Computed values

Compound, Case, Method, Remark, "Standard deviation of the vertical -2 → -1 trap level above the valence band edge, taken over sites [eV]"
La0.1818Hf0.1818O0.6364 glass, ruthenium atom occupying a hafnium site, DFT-HSE06, this method missed its lab check; a learned potential made the glass, 0.17